Simulation summary

AlY₂LaN (P4/mmm)
functional: r²SCAN
3p orbital population per Al atom (occupied states): 2.4
occupied Al 3p band centre relative to E_F: -1.49 eV
2p orbital population per N atom (occupied states): 4.0
occupied N 2p band centre relative to E_F: -3.62 eV

TiCrLaBaO₆ (Pmma)
functional: r²SCAN+U
energy above the convex hull: 22 meV atom⁻¹
crystallographic density D_x: 6.42 g cm⁻³